Simulation summary

compound & symmetry & system & theory & thermopower at 600 K for a doping level of 1e+18 cm⁻³ [μV/K] & thermopower at 600 K for a doping level of 1e+19 cm⁻³ [μV/K] & thermopower at 600 K for a doping level of 1e+20 cm⁻³ [μV/K] \\
\hline
Cd₄TeSeS₂ & I4̄2m & free carriers (electrons) & r2SCAN + spin-orbit coupling & -319 & -144 & -47 \\